First-principles data

phonons at Γ and the response to a field (r2SCAN) predicts that ZnBe2S3 in Cmc21, #36 has a static permittivity, as AMSET was given it of 7.7 and a polar phonon's effective energy of 53 meV.
r2SCAN+rVV10 gives Hg2AsCl in Pmma, #51 a density of 7.35 g/cm³ and a cohesive energy of 1.81 eV/atom.
PBE+D3(BJ) gives I substituting for S (site 2 of 2) in TaS2 in R-3m (1 in 16) a substitution energy of 1.07 eV.
r2SCAN, of the electrons alone, at long wavelengths predicts that Sr7H12Br2 in P-6, #174 has a refractive index of 1.941 and a birefringence of 0.020.
HSE06 predicts that Pd2SeSCl2 in Cm has a computed band gap of 1.76 eV.
PBEsol+DMFT at 600 K gives PdRhO4 in P2/m, #10 (double counting: following, kelvin: 600) a magnetic ions' share of the states at the poorer edge of the gap by DMFT, taken as 0 if there is no gap or a wide band sets it of 0.0 %.
PBEsol gives Li2CaGeO4 in I-42m, #121 an energy of formation of -2.32 eV per atom.
r²SCAN predicts that MoGaB in I41/amd, #141 has a density of 8.42 g/cm³, an energy above competing phases of 48 meV/atom, a cohesive energy of 5.20 eV/atom and a states at Fermi level of 0.22 per eV per atom.